Simulation summary

## GeO2 (space group Fddd)
r²SCAN results
mean atoms-in-molecules (AIM) charge on Ge: 2.61 e
mean atoms-in-molecules (AIM) charge on O: -1.31 e